La₄NTeSe₂ (space group Cmcm) was studied in r²SCAN+rVV10, where its EFG tensor eigenvalue Vzz for Se equals 2.03 ×10²¹ V/m² and its Se-site field-gradient asymmetry parameter equals 0.00.